[PBEsol] ScSF (P4/nmm, No. 129): volume of the unit cell (Z = 2) = 80.19 Å³, volume per atom = 13.37 Å³
[r2SCAN] Be2(BO3)Br (C2, No. 5): volume of the unit cell (14 atoms) = 187.3 Å³
[PET-OMAD-S (machine-learned potential)] Hf3SnO8 (Amm2, No. 38): volume of the unit cell = 265.5 Å³, number of atoms in the cell = 24, volume per atom = 11.06 Å³
[r2SCAN] Zr6AuBi (Pm-3): volume of the unit cell = 175.4 Å³, number of formula units Z = 1, volume per atom = 21.92 Å³